First-principles data

| compound | symmetry | system | functional | theoretical bandgap [eV] |
|---|---|---|---|---|
| smithsonite (zinc carbonate) | - | - | DD-RSH-CAM with spin-orbit coupling | 8.20 |
| triclinic C14H18Br2At2N2 | #2 | uniaxially strained by +1.5% along [100], zero transverse strain | HSE06 | 3.52 |
| rhombohedral ordered MgS0.25Se0.75 | #160 | - | GW (G₀W₀@r²SCAN) | 4.47 |
| orthorhombic Ag2Fr2HfSe4 | #21 | - | HSE06 | 2.59 |
| trigonal Br4Cl3Sb3Se | #156 | - | r²SCAN+rVV10 | 2.04 |
| rhombohedral Co3NiPt | #160 | -1.5% uniaxial strain parallel to [010] | HSEsol | 0.00 |
| CsLaTeCl2 | Cmcm | - | HSE06 | 1.86 |
| trigonal CaCu2Pb2Sc | #164 | - | HISS | 0.00 |
| monoclinic BiS3Sc | #11 | - | r²SCAN+rVV10 | 1.34 |
| Cs2PdTe2 | Immm | - | DD-r²SCANH | 1.48 |
| orthorhombic Ba2CsS5U | #71 | - | HSE06 | 2.21 |
| orthorhombic CMoN2Nb3 | #71 | - | HSE03 | 0.00 |
| orthorhombic NTiZnZr | #63 | - | r2SCAN | 0.00 |
| C15H14BrNO | P-1 | - | HSE06 | 4.47 |
| tetragonal rubidium tetrafluoromanganate(II) | #139 | - | HSE06 | 4.94 |
| monoclinic GaIn3SSe3 | #8 | +1.5% uniaxial strain parallel to [001] | LDA | 0.31 |